DFT results

Task: estimate the DFT-r2SCAN result for Co5Ta3B2 (P4/mbm, No. 127).
Answer: average Ta Bader charge 1.23 e, average Co Bader charge -0.48 e and average B Bader charge -0.65 e

Task: estimate the DFT-r2SCAN result for FeGeSi30 (P1, No. 1).
Answer: average Fe Bader charge -0.35 e, average Ge Bader charge -0.40 e and average Si Bader charge 0.02 e

Q: What does DFT-r2SCAN give for InSc2P (R-3m, No. 166)?
A: The average Sc Bader charge is 1.56 e, the average In Bader charge is -1.21 e and the average P Bader charge is -1.91 e.

Q: What does r2SCAN+rVV10 give for C22H24O2 (P-1, No. 2)?
A: The average C Bader charge is 0.07 e, the average H Bader charge is 0.03 e and the average O Bader charge is -1.17 e.

Task: estimate the DFT-r2SCAN result for Pt3MgSr2As4 (P-4m2, No. 115).
Answer: average Sr Bader charge 1.44 e, average Mg Bader charge 1.61 e, average Pt Bader charge -0.86 e and average As Bader charge -0.48 e

Q: What does r2SCAN+rVV10 give for SnK3Se3 (P21/c, No. 14)?
A: The average K Bader charge is 0.81 e, the average Sn Bader charge is 0.93 e and the average Se Bader charge is -1.12 e.

Q: What does DFT-r2SCAN give for Sc6SiS4 (Cmcm)?
A: The average Sc Bader charge is 1.48 e, the average Si Bader charge is -2.27 e and the average S Bader charge is -1.65 e.

Q: What does DFT-r2SCAN give for La2TiIr4Ga3 (P-4m2)?
A: The average La Bader charge is 1.61 e, the average Ti Bader charge is 1.40 e, the average Ir Bader charge is -1.41 e and the average Ga Bader charge is 0.34 e.

Task: estimate the DFT-r2SCAN result for Al7Pd2Hf3 (R-3m, No. 166).
Answer: average Hf Bader charge 1.19 e, average Pd Bader charge -2.67 e and average Al Bader charge 0.25 e

Q: What does r2SCAN+rVV10 give for BiCa2As (P4/mmm, No. 123)?
A: The average Ca Bader charge is 1.38 e, the average Bi Bader charge is -1.11 e and the average As Bader charge is -1.65 e.

Task: estimate the r2SCAN+U result for CsNa2CeI6 (R3).
Answer: average Cs Bader charge 0.85 e, average Na Bader charge 0.88 e, average Ce Bader charge 1.89 e and average I Bader charge -0.75 e

Q: What does DFT-r2SCAN give for MgZn2-type Tc2Dy?
A: The average Dy Bader charge is 1.41 e and the average Tc Bader charge is -0.71 e.